Computed values

Task: estimate the r2SCAN meta-GGA result for Bi1 Cd2 Ga1 O6 [R3, rhombohedral] (remark: no self-trapped carrier was found).
Answer: energy gain on self-trapping of an excess electron 0.00 eV

Q: What does r²SCAN+rVV10 give for H2 In3 S3 Si2 [P2₁/m, monoclinic]?
A: The electron density-of-states effective mass is 0.39 m_0, the minimum directional electron effective mass is 0.25 m_0, the m*e along the heaviest axis is 9.66 m_0, the energy separation to the next conduction band at the CBM is 0.17 eV, the hole density-of-states effective mass is 0.82 m_0 and the minimum eigenvalue of the hole effective-mass tensor is 0.16 m_0.

Q: What does r2SCAN meta-GGA give for I1 La2 Si1 [R-3m, rhombohedral]?
A: The atomic volume is 33.5 Å³ per atom.

Q: What does r²SCAN+rVV10 give for Cs4RaU3O12 [Cm] (no spin)?
A: The rigidity modulus is 22 GPa and the modulus of elasticity is 59 GPa.